First-principles data

orthorhombic MgZnSnO$_4$ (space group Imma) was studied in rigid-ion Morse (force field), where its unit cell volume equals 321.0 Å³ and its number of atoms in the cell equals 28.
orthorhombic MgHfPd$_2$ (space group Cmmm) was studied in PBEsol, where its unit cell volume (8 atoms) equals 136.9 Å³.
Within r²SCAN, Li2PbPH (space group Cmcm) is found to have a unit cell volume of 326.6 Å³, a number of formula units Z of 4 and a volume per atom of 16.33 Å³.
Within PBEsol, NiZnGaAl (space group F-43m) is found to have a unit cell volume of 212.3 Å³ and a number of formula units Z of 4.
Within MACE-MPA-0 (machine-learned potential), Ag2HgSnS2Te2 (space group C2) is found to have a unit cell volume (Z = 2) of 478.9 Å³.
Within r²SCAN, rhombohedral BaAlH$_2$ (space group R-3m) is found to have a unit cell volume (hexagonal axes) of 474.7 Å³, a number of atoms in the cell of 24 and a volume per atom of 19.78 Å³.
cubic CuInGa$_4$O$_8$ (space group F-43m) was studied in r²SCAN, where its unit cell volume equals 607.8 Å³ and its number of atoms in the cell equals 56.
orthorhombic RbCuO (space group Pnma) was studied in HSE06, where its unit cell volume equals 282.7 Å³ and its number of atoms in the cell equals 12.
Ca2Ge3 (space group C2/m) was studied in r2SCAN+rVV10, where its unit cell volume equals 241.1 Å³, its number of atoms in the cell equals 10 and its volume per atom equals 24.11 Å³.
tetragonal SrCaSn$_2$O$_6$ (space group I-42m) was studied in rigid-ion Morse (force field), where its unit cell volume equals 258.9 Å³ and its number of formula units Z equals 2.
tetragonal NiPtCu$_8$ (space group P4/m) was studied in GAM, where its unit cell volume equals 127.5 Å³, its number of atoms in the cell equals 10 and its volume per atom equals 12.75 Å³.
CsI (space group Fm-3m) was studied in r²SCAN, where its unit cell volume (Z = 4) equals 474.2 Å³.
Within r²SCAN, hexagonal RbAu$_5$ (space group P6/mmm) is found to have a unit cell volume of 131.8 Å³ and a number of formula units Z of 1.
Within r²SCAN, tetragonal NbMn$_4$Ni$_{15}$ (space group P4/mmm) is found to have a unit cell volume of 227.4 Å³ and a number of formula units Z of 1.
Within PET-MAD-S 1.6 (machine-learned potential), triclinic TaAs$_2$ (space group P-1) is found to have a unit cell volume of 108.8 Å³ and a number of atoms in the cell of 6.
chalcopyrite MgSiP2 (space group I-42d) was studied in MS1, where its unit cell volume (Z = 4) equals 335.0 Å³.